DFT results

Cu12GaGe3 (P4/mmm) was studied in r²SCAN, where its bare conduction-electron plasma energy Ep equals 7.61 eV, its minimum unscreened ħω_p over polarizations equals 6.96 eV, its lowest bulk plasmon energy equals 16.92 eV, its plasmonic quality factor −ε1/ε2 at 633 nm equals 2.9, its solar absorptance αs (opaque) equals 21 % and its fraction of daylight transmitted by a 10-nm-thick film equals 45 %.
VMo (Imma) was studied in r²SCAN, where its bare conduction-electron plasma energy Ep equals 6.56 eV, its minimum unscreened ħω_p over polarizations equals 5.85 eV, its lowest bulk plasmon energy equals 11.11 eV, its plasmonic quality factor −ε1/ε2 at 633 nm equals 0.04, its solar absorptance αs (opaque) equals 33 % and its fraction of daylight transmitted by a 10-nm-thick film equals 14 %.
RhPtCu6 (P4/mmm) was studied in r²SCAN, where its bare conduction-electron plasma energy Ep equals 5.65 eV, its plasmonic quality factor −ε1/ε2 at 633 nm equals 0.52, its solar absorptance αs (opaque) equals 32 %, its fraction of daylight transmitted by a 10-nm-thick film equals 25 %, its width of the hyperbolic frequency range equals 0.00 eV and its mean interband ε″ (800–2500 nm) equals 33.
Zr3N2S (P6_3/mmc) was studied in r²SCAN, where its bare conduction-electron plasma energy Ep equals 3.19 eV, its lowest bulk plasmon energy equals 15.61 eV, its plasmonic quality factor −ε1/ε2 at 633 nm equals 0.65, its solar absorptance αs (opaque) equals 31 %, its fraction of daylight transmitted by a 10-nm-thick film equals 24 % and its width of the hyperbolic frequency range equals 0.00 eV.
Ba3Ag4Zn4 (Immm) was studied in r²SCAN, where its bare conduction-electron plasma energy Ep equals 3.65 eV, its minimum unscreened ħω_p over polarizations equals 3.48 eV, its lowest bulk plasmon energy equals 7.70 eV, its plasmonic quality factor −ε1/ε2 at 633 nm equals 1.0, its solar absorptance αs (opaque) equals 29 % and its fraction of daylight transmitted by a 10-nm-thick film equals 38 %.
Within r²SCAN, Ag2CuGeSe4 (I-4) is found to have a bare conduction-electron plasma energy Ep of 2.38 eV, a minimum unscreened ħω_p over polarizations of 2.30 eV, a lowest bulk plasmon energy of 15.49 eV, a solar absorptance αs (opaque) of 71 %, a fraction of daylight transmitted by a 10-nm-thick film of 64 % and a width of the hyperbolic frequency range of 0.00 eV.
Within r²SCAN, dihafnium sulfide (P-3m1) is found to have a bare conduction-electron plasma energy Ep of 3.49 eV, a minimum unscreened ħω_p over polarizations of 3.02 eV, a lowest bulk plasmon energy of 20.13 eV, a solar absorptance αs (opaque) of 49 %, a fraction of daylight transmitted by a 10-nm-thick film of 22 % and a width of the hyperbolic frequency range of 0.00 eV.
Ba2Pd6AuP (C2/m) was studied in r²SCAN, where its bare conduction-electron plasma energy Ep equals 2.31 eV, its minimum unscreened ħω_p over polarizations equals 1.59 eV, its solar absorptance αs (opaque) equals 50 %, its fraction of daylight transmitted by a 10-nm-thick film equals 27 %, its width of the hyperbolic frequency range equals 0.00 eV and its mean interband ε″ (800–2500 nm) equals 21.
Within r²SCAN, CaYAg6 (Pm-3) is found to have a bare conduction-electron plasma energy Ep of 4.02 eV, a lowest bulk plasmon energy of 0.96 eV, a spectral width of the transmission window above the plasmon of 0.00 eV, a plasmonic quality factor −ε1/ε2 at 633 nm of 0.17, a solar absorptance αs (opaque) of 43 % and a fraction of daylight transmitted by a 10-nm-thick film of 22 %.
Mg8IrSn2 (Immm) was studied in r²SCAN, where its bare conduction-electron plasma energy Ep equals 3.86 eV, its minimum unscreened ħω_p over polarizations equals 3.55 eV, its lowest bulk plasmon energy equals 12.62 eV, its solar absorptance αs (opaque) equals 40 %, its fraction of daylight transmitted by a 10-nm-thick film equals 11 % and its width of the hyperbolic frequency range equals 0.00 eV.
Within r²SCAN, Zr2MnFe (Fm-3m) is found to have a bare conduction-electron plasma energy Ep of 5.41 eV, a lowest bulk plasmon energy of 16.53 eV, a solar absorptance αs (opaque) of 43 %, a fraction of daylight transmitted by a 10-nm-thick film of 31 % and a mean interband ε″ (800–2500 nm) of 23.
Within r²SCAN, Y2NbMnSi2 (P-4m2) is found to have a bare conduction-electron plasma energy Ep of 2.18 eV, a minimum unscreened ħω_p over polarizations of 2.13 eV, a lowest bulk plasmon energy of 15.95 eV, a solar absorptance αs (opaque) of 50 %, a fraction of daylight transmitted by a 10-nm-thick film of 26 % and a width of the hyperbolic frequency range of 0.00 eV.